Calculated properties

Crystal & Symmetry & Theory & Result \\
\hline
Pt-In-Ga compound Pt$_{5}$In$_{2}$Ga & Pbam & PBEsol & unit cell volume 255.9 Å³; number of formula units Z 2; volume per atom 15.99 Å³ \\
Rb2AgInCl6 double perovskite & Fm-3m & PBEsol & unit cell volume 1094 Å³; number of formula units Z 4; volume per atom 27.35 Å³ \\
MoNbW2C2 & Pm & r2SCAN+rVV10 & unit cell volume 76.53 Å³; number of atoms in the cell 6 \\
CuGe$_{53}$ (copper germanide) & F$\bar{4}$3m & r²SCAN & unit cell volume (216 atoms) 4916 Å³ \\
Ag2SiSe3 & Cc & r²SCAN & unit cell volume 573.1 Å³; number of atoms in the cell 24; volume per atom 23.88 Å³ \\
Li$_{5}$PaO$_{5}$ (lithium protactinium oxide) & C2/m & r²SCAN & unit cell volume (Z = 2) 252.6 Å³ \\
Ta-Zr-Mo compound TaZrMo$_{4}$ & F$\bar{4}$3m & r²SCAN & unit cell volume 422.1 Å³; number of formula units Z 4 \\
SnGe$_{4}$Si$_{7}$ & Cm & PBE & unit cell volume (24 atoms) 541.9 Å³; volume per atom 22.58 Å³ \\
Mn-Ru-Al compound MnRuAl$_{2}$ & Fm$\bar{3}$m & r²SCAN & unit cell volume 217.3 Å³; number of formula units Z 4 \\
Al$_{2}$CS & I$\bar{4}$2d & r²SCAN & unit cell volume 243.4 Å³; number of atoms in the cell 16; volume per atom 15.21 Å³ \\
Rb$_{3}$YF$_{6}$ (rubidium yttrium fluoride) & P2$_{1}$/c & r2SCAN0 & unit cell volume 412.2 Å³; number of atoms in the cell 20 \\
ZnAl$_{2}$Se$_{4}$ (zinc aluminum selenide) & Fd$\bar{3}$m & r²SCAN & unit cell volume 1188 Å³; number of atoms in the cell 56; volume per atom 21.22 Å³ \\
In$_{2}$PAs & P3m1 & PBEsol & unit cell volume 107.1 Å³; number of atoms in the cell 4 \\
KOsO3 & Pm-3m & PBEsol & unit cell volume (Z = 1) 57.98 Å³; volume per atom 11.60 Å³ \\
CoCmO$_{3}$ & R$\bar{3}$c & r2SCAN+U & unit cell volume (hexagonal axes, 30 atoms) 322.8 Å³ \\
chalcopyrite ZnGeAs$_{2}$ & I$\bar{4}$2d & PBEsol & unit cell volume 358.9 Å³; number of atoms in the cell 16; volume per atom 22.43 Å³ \\